First-principles data

At the TASK level, tetragonal potassium manganese fluoride in I4/mcm (remark: not the ground state) shows a magnetic moment per formula unit of 5.0 μB.
At the DFT-PBEsol level, monoclinic PtCo in C2/m shows a total spin moment of 2.29 μB per formula unit.
At the r²SCAN+rVV10 level, WF4 in Immm shows a total spin moment of 0.00 μB per formula unit.
According to DFT (r2SCAN), orthorhombic AcAlN₂ in Pmmn has a magnetic moment of 0.00 μB/formula unit.